Simulation summary

r²SCAN+rVV10 gives SrGeF₄ (P4/nmm, No. 129) a conventional cell volume (12 atoms) of 168.6 Å³ and a volume per atom of 14.05 Å³. DFT-r2SCAN gives Ta3SiC (Cmcm) a unit cell volume (20 atoms) of 283.2 Å³. DFT-PBE predicts that LaRe₄Al₈ (I4/mmm, No. 139) has a volume of the conventional unit cell of 437.1 Å³, a number of formula units Z of 2 and a volume per atom of 16.81 Å³. r²SCAN+D3(BJ)-ATM gives K₂AgAuS₂ (P6̄m2, No. 187) a cell volume V (Z = 1) of 145.4 Å³ and a volume per atom of 24.24 Å³. r²SCAN+U predicts that Ca2MnWO6 (R3) has a volume of the unit cell (hexagonal axes, Z = 3) of 370.5 Å³. DFT-HSE06 gives ZrInSeS (R3m, No. 160) a cell volume V (hexagonal axes) of 293.8 Å³ and a number of atoms in the cell of 12. DFT-r2SCAN predicts that Ruddlesden-Popper K₃Zn₂F₇ has a volume of the conventional unit cell (24 atoms) of 345.8 Å³. DFT-r2SCAN predicts that SrAu₄P₂ (R3̄m, No. 166) has a unit cell volume (hexagonal axes) of 420.7 Å³, a number of formula units Z of 3 and a volume per atom of 20.03 Å³. SevenNet-0 (machine-learned potential) predicts that ScIr₂Ge (I4/mmm, No. 139) has a unit cell volume (Z = 2) of 124.3 Å³. PET-OMAD-S (machine-learned potential) gives CaAgAl4 (F-43m) a unit cell volume of 462.5 Å³ and a number of atoms in the cell of 24. DFT-r2SCAN gives tungsten (Im3̄m, No. 229) a unit-cell volume (2 atoms) of 31.94 Å³. DFT-PBE gives LiBaBi (Pnma, No. 62) a unit-cell volume of 392.6 Å³ and a number of atoms in the cell of 12. PET-MAD-S 1.6 (machine-learned potential) gives Zr3TiSe4 (Fdd2) a cell volume V (64 atoms) of 1250 Å³. DFT (LDA) predicts that WC-type hafnium monosulfide (P6̄m2, No. 187) has a unit cell volume of 32.56 Å³, a number of formula units Z of 1 and a volume per atom of 16.28 Å³. DFT-PBE gives TiTaNbRu9 (P4mm) a unit cell volume of 175.3 Å³ and a number of formula units Z of 1. DFT-PBE predicts that PdPb₂ (I4/mcm, No. 140) has a volume of the conventional unit cell of 292.4 Å³ and a number of formula units Z of 4.